Calculated properties

PSF3 in Pmn21 | rVV10 (remark: doubtful: two programs disagree under rVV10) | cell volume V: 183.1 Å³ | number of atoms in the cell: 10
Li2TaNbO6 in R3 | PET-OMat-S (machine-learned potential) | cell volume V (hexagonal axes): 327.9 Å³ | number of atoms in the cell: 30 | volume per atom: 10.93 Å³
Sc2Co2Al in Immm | r2SCAN | cell volume V: 156.7 Å³ | number of atoms in the cell: 10 | volume per atom: 15.67 Å³
RbK2I3 in P-3m1 | PET-MAD-S 1.6 (machine-learned potential) | cell volume V: 277.9 Å³ | number of atoms in the cell: 6 | volume per atom: 46.32 Å³
Na2PdO2 in C2/m | r2SCAN+rVV10 | cell volume V: 126.8 Å³ | number of atoms in the cell: 10 | volume per atom: 12.68 Å³
Si4GeC3 in P-43m | SevenNet-l3i5 (machine-learned potential) | cell volume V: 103.0 Å³ | number of atoms in the cell: 8
HfZrTiSnS8 in P2/m | r2SCAN+D3(BJ) | cell volume V (Z = 1): 261.9 Å³ | volume per atom: 21.82 Å³
YInTe2 in Amm2 | r2SCAN+rVV10 | cell volume V (8 atoms): 228.3 Å³
FeO in C2/c | r2SCAN+U | cell volume V (Z = 4): 82.40 Å³
Sc2SrSnO6 in R3 | PBEsol | cell volume V (hexagonal axes): 383.1 Å³ | number of atoms in the cell: 30 | volume per atom: 12.77 Å³
Hg3Mg6SeS5Te3 in P31m | r2SCAN | cell volume V (Z = 1): 489.0 Å³ | volume per atom: 27.17 Å³
Ni2CoF6 in P42/mnm | r2SCAN+U | cell volume V: 204.1 Å³ | number of formula units Z: 2 | volume per atom: 11.34 Å³
Zr6Al7B16 in P-3m1 | r2SCAN | cell volume V: 324.5 Å³ | number of atoms in the cell: 29 | volume per atom: 11.19 Å³
Y6AsS5 in C2/m | r2SCAN | cell volume V (24 atoms): 520.8 Å³
Cr3Ni5 in Cmmm | MEAM (force field) | cell volume V (Z = 2): 180.3 Å³
CdGeFe2O5 in P21/m | PBE+U | cell volume V (Z = 2): 229.7 Å³
MgScIrNi in F-43m | PBEsol | cell volume V: 239.7 Å³ | number of atoms in the cell: 16
Au3Pd4Sn2 in P-3m1 | PET-OMat-S (machine-learned potential) | cell volume V (9 atoms): 187.5 Å³ | volume per atom: 20.84 Å³
Ba3ZnO4 in Pnma | r2SCAN | cell volume V: 569.9 Å³ | number of formula units Z: 4
Mg2AuGa in P21/m | r2SCAN | cell volume V: 148.4 Å³ | number of formula units Z: 2
Co2MnO6 in Cmce | r2SCAN+U+rVV10 | cell volume V (Z = 4): 367.9 Å³
YMg4Ga2 in P42/mnm | r2SCAN | cell volume V: 301.0 Å³ | number of atoms in the cell: 14
Cs2RuO4Cl2 in R3m | r2SCAN | cell volume V (hexagonal axes): 811.9 Å³ | number of atoms in the cell: 27
Pb2SiC in Cm | PBEsol | cell volume V: 341.4 Å³ | number of atoms in the cell: 16
CrTi5ZrN7 in I4mm | MACE-MPA-0 (machine-learned potential) | cell volume V (28 atoms): 279.2 Å³ | volume per atom: 9.973 Å³
cubic AlN in F-43m | PET-MAD-S 1.6 (machine-learned potential) | cell volume V: 83.47 Å³ | number of formula units Z: 4
HfZrTa2Si4 in Pm | PBE | cell volume V: 131.4 Å³ | number of formula units Z: 1
CoCuAl3 in P-3m1 | r2SCAN | cell volume V (Z = 2): 138.8 Å³
Ti4CrNi3 in P4/mmm | PBEsol | cell volume V: 105.3 Å³ | number of formula units Z: 1
InCu3O2 in R-3m | r2SCAN | cell volume V (hexagonal axes): 283.4 Å³ | number of atoms in the cell: 18
(H2O2)(Cl2)2 in P21 | r2SCAN+D3 | cell volume V: 283.4 Å³ | number of atoms in the cell: 16
Ti4Ta3V in Im-3m | r2SCAN | cell volume V: 276.6 Å³ | number of formula units Z: 2